We ran r2SCAN on BaCr2As2 in I4/mmm and found that its cell volume V is 226.0 Å³, its number of atoms in the cell is 10 and its volume per atom is 22.60 Å³.

We ran r2SCANh on Bi3Cl2LiO4 in Amm2, No. 38 and found that its cell volume V is 359.4 Å³ and its number of formula units Z is 2.

When B2OsRu in P-3m1, No. 164 is calculated with r2SCAN, the cell volume V is 81.60 Å³ and the number of atoms in the cell is 8.

We ran r2SCAN on barium bromate (Ba(BrO3)2) in Fdd2, No. 43 and found that its cell volume V (72 atoms) is 1305 Å³.

When wurtzite CdTe in P63mc is calculated with PBE, the cell volume V (4 atoms) is 145.1 Å³ and the volume per atom is 36.27 Å³.

When Pt8Cu in I4/mmm is calculated with r2SCAN, the cell volume V is 268.4 Å³, the number of atoms in the cell is 18 and the volume per atom is 14.91 Å³.

When Ca2Pd4Bi3 in Cmce is calculated with r2SCAN, the cell volume V (Z = 4) is 815.4 Å³.

When platinum monogermanide (PtGe) in I-4m2, No. 119 is calculated with PBEsol+SOC, the cell volume V (Z = 2) is 66.82 Å³.

When Fe4GaAl3 in Cmmm is calculated with r2SCAN, the cell volume V (16 atoms) is 206.9 Å³.

We ran SevenNet-l3i5 (machine-learned potential) on GeHfN2 in R-3m, No. 166 and found that its cell volume V (hexagonal axes, Z = 3) is 157.6 Å³.

When Mg3Pd4Ti in P4/mmm, No. 123 is calculated with PBEsol, the cell volume V is 124.8 Å³ and the number of formula units Z is 1.

We ran HSE06 on Pd3Sb in Pm-3m and found that its cell volume V (Z = 1) is 64.75 Å³.

When HfV2O6 in C2/m is calculated with HSE06, the cell volume V (18 atoms) is 245.5 Å³.

When Hf2ZrSnO8 in Cm is calculated with PBE, the cell volume V (Z = 2) is 345.5 Å³.

When Sc3B5P8 in Pm is calculated with PBEsol, the cell volume V (Z = 1) is 229.0 Å³ and the volume per atom is 14.31 Å³.

When C3MoW2 in P-6m2, No. 187 is calculated with r2SCAN, the cell volume V (6 atoms) is 62.61 Å³.

When CuGePTe in R3m, No. 160 is calculated with r2SCAN, the cell volume V (hexagonal axes, 12 atoms) is 277.3 Å³.

We ran r2SCAN on GaPdSr in P-62m, No. 189 and found that its cell volume V (Z = 3) is 199.9 Å³.

We ran SevenNet-l3i5 (machine-learned potential) on Au2NiPdSn8 in I4/mmm, No. 139 and found that its cell volume V (24 atoms) is 582.8 Å³.

We ran r2SCAN on B2Rh4Sn in I4/mcm, No. 140 and found that its cell volume V is 385.8 Å³, its number of atoms in the cell is 28 and its volume per atom is 13.78 Å³.

We ran HISS on ordered PbSnS1.5Te0.5 in Cm, No. 8 and found that its cell volume V is 447.9 Å³ and its number of atoms in the cell is 16.

When CaTe5Y4 in I4/m, No. 87 is calculated with r2SCAN+rVV10, the cell volume V (20 atoms) is 585.8 Å³.

When BaCaPdO3 in C2/c is calculated with PBEsol, the cell volume V (24 atoms) is 362.8 Å³ and the volume per atom is 15.12 Å³.

We ran r2SCAN+rVV10 on As2Ge2Te10W5 in P-6m2, No. 187 and found that its cell volume V is 483.4 Å³ and its number of atoms in the cell is 19.

When AgIn in C2/m, No. 12 is calculated with PBEsol, the cell volume V (Z = 2) is 80.34 Å³.

We ran PET-MAD-S 1.6 (machine-learned potential) on Y5RuIr4 in P4/mmm and found that its cell volume V (Z = 1) is 198.4 Å³.

We ran HSE06 on HgSnSe2 in P4/mmm and found that its cell volume V is 100.4 Å³ and its number of atoms in the cell is 4.

We ran rVV10 on MnP2S6V in C2, No. 5 and found that its cell volume V is 399.4 Å³ and its number of atoms in the cell is 20.

We ran PBEsol on GaHfLiPt in F-43m, No. 216 and found that its cell volume V (Z = 4) is 242.2 Å³.

We ran r2SCANh on alpha-manganese molybdate and found that its cell volume V is 680.6 Å³ and its number of formula units Z is 8.

When MgMoN2 in P63/mmc, No. 194 is calculated with SevenNet-0 (machine-learned potential), the cell volume V is 78.94 Å³ and the number of formula units Z is 2.

We ran PBE on LiNbO3 in P4/mbm and found that its cell volume V (Z = 2) is 114.8 Å³ and its volume per atom is 11.48 Å³.